{"compound": "ZrTaCP", "space_group": "#123", "method": "MACE-MPA-0 (machine-learned potential)", "volume of the conventional unit cell (4 atoms) [Å³]": 57.94}
{"compound": "CuBeP", "space_group": "#129", "method": "r2SCAN", "volume of the conventional unit cell (Z = 2) [Å³]": 75.06, "volume per atom [Å³]": 12.51}
{"compound": "CaMgSnAs2", "space_group": "#36", "method": "r2SCAN+rVV10", "volume of the conventional unit cell [Å³]": 515.8, "number of formula units Z": 4, "volume per atom [Å³]": 25.79}
{"compound": "In5P2AsSb2", "space_group": "#119", "method": "r2SCAN", "volume of the conventional unit cell [Å³]": 597.3, "number of formula units Z": 2}
{"compound": "Mg4ZrTiO8", "space_group": "#2", "method": "rigid-ion Morse (force field)", "volume of the conventional unit cell (14 atoms) [Å³]": 175.7, "volume per atom [Å³]": 12.55}
{"compound": "TiTe2 (titanium(IV) telluride)", "space_group": "#186", "method": "rVV10", "volume of the conventional unit cell [Å³]": 170.2, "number of formula units Z": 2}
{"compound": "AlBr3", "space_group": "Imm2", "method": "r2SCAN+rVV10", "volume of the conventional unit cell (Z = 2) [Å³]": 248.1}
{"compound": "CaZr(BO3)2 (calcium zirconium borate)", "space_group": "#148", "method": "HSE06", "volume of the conventional unit cell (hexagonal axes, 30 atoms) [Å³]": 341.4}
{"compound": "Y2Ga", "space_group": "#140", "method": "PBEsol", "volume of the conventional unit cell (Z = 4) [Å³]": 313.0}
{"compound": "Zn2Hg2Se3Te", "space_group": "Pm", "method": "LDA", "volume of the conventional unit cell [Å³]": 212.1, "number of atoms in the cell": 8, "volume per atom [Å³]": 26.51}
{"compound": "Lu2SbTe", "space_group": "#123", "method": "WC", "volume of the conventional unit cell [Å³]": 107.2, "number of formula units Z": 1}
{"compound": "Nb4Co3Ni3Ga2", "space_group": "#6", "method": "HSE06", "volume of the conventional unit cell [Å³]": 156.3, "number of formula units Z": 1}
{"compound": "Li3AlP2", "space_group": "#115", "method": "LAK", "volume of the conventional unit cell (Z = 1) [Å³]": 96.18}
{"compound": "Ba2CdSbO6", "space_group": "#225", "method": "PBEsol", "volume of the conventional unit cell [Å³]": 585.7, "number of atoms in the cell": 40}
{"compound": "rock-salt TaC", "space_group": "Fm-3m", "method": "r2SCAN", "volume of the conventional unit cell (Z = 4) [Å³]": 89.03}
{"compound": "AgSeO4", "space_group": "C2/c", "method": "r2SCAN", "volume of the conventional unit cell (Z = 4) [Å³]": 323.5}
{"compound": "SnSi2Ge3", "space_group": "#156", "method": "HSE06", "volume of the conventional unit cell [Å³]": 284.0, "number of formula units Z": 2}
{"compound": "rammelsbergite (nickel diarsenide)", "space_group": "#58", "method": "PBEsol", "volume of the conventional unit cell (6 atoms) [Å³]": 96.06}
{"compound": "CaSnSeO6", "space_group": "P312", "method": "SevenNet-l3i5 (machine-learned potential)", "volume of the conventional unit cell (Z = 1) [Å³]": 119.1}
{"compound": "Cu2MgSiSe3S", "space_group": "Pmn21", "method": "r2SCAN", "volume of the conventional unit cell (16 atoms) [Å³]": 336.8}
{"compound": "low-temperature tetragonal Pr2NiO4", "method": "PBE+U", "volume of the conventional unit cell (Z = 4) [Å³]": 381.9}
{"compound": "NaHF2 (sodium hydrogen fluoride)", "space_group": "#166", "method": "LC-ωPBE", "volume of the conventional unit cell (hexagonal axes) [Å³]": 145.1, "number of formula units Z": 3}
{"compound": "Rb2TaNbO6", "space_group": "P4/mmm", "method": "r2SCAN", "volume of the conventional unit cell [Å³]": 131.5, "number of atoms in the cell": 10}
{"compound": "BaSrZr2S6", "space_group": "P-6m2", "method": "PBEsol", "volume of the conventional unit cell (10 atoms) [Å³]": 238.9}